Calculated properties

r2SCAN with HSE06 band edges run on Ca₆GaN₅ (P6₃/mcm), nitrogen self-interstitial (Nᵢ) (remark: further charges may be stable) finished: transition level below conduction band (+3/+2) = 1.60 eV, transition level above valence band (+2/+1) = 0.38 eV, transition level below conduction band (+2/+1) = 1.25 eV, transition level above valence band (+1/0) = 1.52 eV, transition level below conduction band (+1/0) = 0.11 eV
r2SCAN with HSE06 band edges run on triclinic La₂W₂O₉, substitutional niobium impurity at the tungsten site (NbW), Wyckoff position 2i (0.34, 0.35, 0.8) finished: transition level below conduction band (+1/0) = 4.13 eV, transition level above valence band (0/-1) = 1.05 eV, transition level below conduction band (0/-1) = 3.44 eV
HSE06 hybrid DFT run on MgGa₂Se₂S₂ (R3̄m), magnesium vacancy (VMg) finished: transition level below conduction band (+2/0) = 1.64 eV, transition level above valence band (0/-2) = 1.30 eV, transition level below conduction band (0/-2) = 1.08 eV
r2SCAN with HSE06 band edges run on SrGa2O4 (P21/c), N on O's site, site 4e at 0.15 0.24 0.08 finished: transition level below conduction band (+3/+2) = 4.58 eV, transition level above valence band (0/-1) = 2.99 eV, transition level below conduction band (0/-1) = 1.95 eV
HSE06 hybrid DFT run on Bi2O2(SeO4) (Ccce), Bi vacancy (remark: further charges may be stable) finished: transition level below conduction band (+2/+1) = 2.83 eV, transition level above valence band (+1/-3) = 1.24 eV, transition level below conduction band (+1/-3) = 2.29 eV
r2SCAN with HSE06 band edges run on zircon-type yttrium orthovanadate, vanadium self-interstitial (remark: further charges may be stable) finished: transition level below conduction band (+5/+4) = 4.32 eV, transition level below conduction band (+4/+3) = 3.53 eV, transition level above valence band (+3/+2) = 2.10 eV, transition level below conduction band (+3/+2) = 2.39 eV
r2SCAN with HSE06 band edges run on strontium gallium tantalate (I4/m), substitutional nitrogen impurity at the oxygen site (NO), 4e Wyckoff site, (x, y, z) = (0, 0, 0.25) (remark: further charges may be stable) finished: transition level below conduction band (+3/+2) = 4.99 eV, transition level above valence band (+2/0) = 1.42 eV, transition level below conduction band (+2/0) = 4.24 eV, transition level above valence band (0/-1) = 1.80 eV, transition level below conduction band (0/-1) = 3.86 eV
r2SCAN with HSE06 band edges run on Ca4TiN4 (P-1), Ca on Ti's site (remark: further charges may be stable) finished: transition level below conduction band (+3/+2) = 2.34 eV, transition level above valence band (+2/-1) = 0.89 eV, transition level below conduction band (+2/-1) = 1.59 eV, transition level above valence band (-1/-2) = 1.03 eV, transition level below conduction band (-1/-2) = 1.45 eV